When BaMg2RuGa (P4/mmm) is calculated with r2SCAN meta-GGA, the computed bandgap is 0.00 eV.
We ran r2SCAN+U on strontium scandium tungsten oxide (Sr2ScWO6) (P-1) and found that its electron effective mass at 2° from the b axis is 0.56 mₑ and its effective mass of electrons in the [111] direction is 0.58 mₑ.
We ran r2SCAN meta-GGA on As1 Li1 O4 Rb2 (Cmc2_1) (at T = 300 K) and found that its 50% thermal conductivity accumulation frequency at 100 nm grain size is 45 cm⁻¹ and its 90% thermal conductivity accumulation frequency at 100 nm grain size is 160 cm⁻¹.
We ran r2SCAN+rVV10 on F8 Se1 Ti1 (P2_1) and found that its net magnetization is 0.00 μB per atom.
We ran r2SCAN meta-GGA on potassium silver magnesium fluoride (KAg3Mg4F12) (Im-3) and found that its highest pure quadrupole resonance frequency of magnesium is 0.053 MHz, its V_zz(F) is 2.96 ×10²¹ V/m² and its F-site field-gradient asymmetry parameter is 0.90.
When thallium lead bismuth selenide (Tl3Pb2BiSe6) (C2/m) is calculated with r2SCAN+rVV10, the average QTAIM charge of Tl is 0.60 e, the average QTAIM charge of Pb is 0.93 e, the average QTAIM charge of Bi is 1.11 e and the average QTAIM charge of Se is -0.79 e.
We ran HSE06 hybrid DFT on ScPt6Zn intermetallic (P4/mmm) and found that its lowest optical phonon frequency at Γ (imaginary shown as negative) is 82.51 cm⁻¹.
When silver aluminum titanium oxide (AgAlTi2O6) (C2/m) is calculated with a learned potential, on a structure that the potential relaxed and DFT didn't, the volume of the MLFF-optimized structure without DFT optimization is 12.00 Å^3/atom, the formation energy from a machine-learning potential on its own relaxed structure without DFT relaxation is -2.812 eV/atom and the ML-potential decomposition energy (negative if stable, structure relaxed by the potential and not by DFT) is 52 meV/atom.
When N2 P1 Si1 Ti4 (P-6m2) is calculated with r2SCAN meta-GGA, the bulk modulus B is 194 GPa.
When AgAl intermetallic (I4_1/amd) is calculated with r2SCAN meta-GGA, the intrinsic resistivity at 300 K is 9.3 μΩ·cm.
We ran r2SCAN meta-GGA on Ag4 F1 Se1 (P2_1/m) and found that its ΔH_f is -0.42 eV/atom.
When Hg1 Pb1 Se1 Te1 (P3m1) is calculated with r2SCAN meta-GGA, the ΔH_f is -0.25 eV/atom.
When hanawaltite (Hg7O3Cl2) (-1% isotropic strain within the (001) plane) is calculated with DFT (PBEsol) (remark: without LO-TO splitting), the maximum zone-center phonon frequency (no LO-TO splitting) is 568 cm⁻¹.
We ran r2SCAN+rVV10 shifted to the HSE06 gap on C5H9FN2O3 (P2_12_12_1) and found that its direct absorption edge (α = 1 μm⁻¹) is 6.53 eV, its computed E_onset − E_g is 0.22 eV, its direct absorption edge (α = 10 μm⁻¹) is 7.08 eV, its 589 nm absorption coefficient due to k-conserving transitions is 0.00 per μm and its limiting efficiency of a 0.5-micrometre-thick solar cell based on the direct absorption spectrum is 0.0 %.
We ran r2SCAN+rVV10 on As1 Ba3 Pd6 Sb2 (P-3m1) and found that its unsigned quadrupole coupling constant (QCC) of As is 86.0 MHz and its highest pure quadrupole resonance frequency of arsenic is 43.0 MHz.
When barium calcium molybdenum nitride (Ba3Ca3Mo2N8) (P2_12_12_1) is calculated with r2SCAN meta-GGA, the single-crystal elastic constant C44 is 30.7 GPa, the single-crystal elastic constant C55 is 27.6 GPa and the single-crystal elastic constant C66 is 19.0 GPa.
When strontium calcium hafnium nitride (SrCaHf2N4) (P4mm) is calculated with r2SCAN meta-GGA, the computed bandgap is 2.07 eV.
When SrRu2Ga3 intermetallic (Cmcm) is calculated with r2SCAN meta-GGA, the bulk modulus B is 102 GPa.
When titanium aluminum carbide (Ti3AlC2) (P6_3/mmc) is calculated with r2SCAN meta-GGA, the unscreened free-carrier plasma energy ħω_p is 3.32 eV, the minimum principal-axis bare plasma energy ħω_p,min is 1.70 eV, the absorptance averaged over the solar spectrum in the opaque limit is 49 %, the fraction of daylight transmitted by a 10-nm-thick film is 27 % and the ⟨ε_2^inter⟩ (800–2500 nm) is 26.
When Ti2V5Mo4 intermetallic (C2/m) is calculated with r2SCAN meta-GGA, the G is 38.7 GPa, the E is 109 GPa, the Poisson ratio is 0.41, the mass per unit volume is 7.58 g/cc, the bulk modulus of elasticity is 192 GPa and the universal anisotropy factor A_U is 5.1.
We ran HSE06 hybrid DFT on copper cadmium gallium telluride (CuCd2GaTe4) (I-42m) and found that its computed minimum direct band gap is 1.29 eV.
We ran r2SCAN meta-GGA on Mg4TiIn5 intermetallic (P4/mmm) and found that its single-crystal elastic constant C11 is 97.1 GPa, its single-crystal elastic constant C12 is 34.6 GPa, its single-crystal elastic constant C13 is 35.7 GPa, its single-crystal elastic constant C33 is 88.9 GPa, its single-crystal elastic constant C44 is 14.4 GPa and its single-crystal elastic constant C66 is 29.9 GPa.
We ran r2SCAN meta-GGA on strontium calcium bismuth oxide (Sr3CaBi2O9) (P-1) and found that its average QTAIM charge of Sr is 1.63 e, its average QTAIM charge of Ca is 1.57 e, its average QTAIM charge of Bi is 2.56 e and its average QTAIM charge of O is -1.29 e.
When p-type carriers in Bi1 Ca4 S1 Sb1 (I4mm) is calculated with HSE06 with spin–orbit coupling, the Seebeck coefficient at 600 K and a carrier concentration of 1e+18 cm⁻³ is 471 uV/K, the Seebeck coefficient at 600 K and a carrier concentration of 1e+19 cm⁻³ is 281 uV/K and the Seebeck coefficient at 600 K and a carrier concentration of 1e+20 cm⁻³ is 128 uV/K.